crystal  space group  method  result
Cd2OS  I-42d, no. 122  r²SCAN+D3(BJ)  volume of the unit cell 320.1 Å³; number of formula units Z 4
AgCuS  Cmcm  SevenNet-0 (machine-learned potential)  volume of the unit cell (12 atoms) 231.3 Å³
SrRuO3  Imma  r²SCAN  volume of the unit cell 242.7 Å³; number of atoms in the cell 20
MgCu3Ga3  R-3, no. 148  r²SCAN  volume of the unit cell (hexagonal axes) 655.6 Å³; number of formula units Z 6; volume per atom 15.61 Å³
TaWSi2C4  P3m1, no. 156  rev-vdW-DF2  volume of the unit cell 95.27 Å³; number of atoms in the cell 8
Zr2CAs  P6_3/mmc, no. 194  r²SCAN  volume of the unit cell 132.0 Å³; number of atoms in the cell 8; volume per atom 16.51 Å³
HgBr2  Fd-3m, no. 227  r²SCAN+rVV10  volume of the unit cell 1442 Å³; number of formula units Z 16; volume per atom 30.05 Å³
coesite (SiO2)  C2/c, no. 15  non-SCC DFTB (tight binding)  volume of the unit cell 528.7 Å³; number of atoms in the cell 48
YInO3  Pnma  r²SCAN+D3(BJ)-ATM  volume of the unit cell 256.9 Å³; number of atoms in the cell 20
TiV3N4  Pm-3m, no. 221  r²SCAN  volume of the unit cell (8 atoms) 73.04 Å³; volume per atom 9.130 Å³
Ca6Sn2O  P-3m1, no. 164  r²SCAN  volume of the unit cell (9 atoms) 238.2 Å³; volume per atom 26.47 Å³
Pt5Sn  Cmmm, no. 65  r²SCAN  volume of the unit cell 191.4 Å³; number of atoms in the cell 12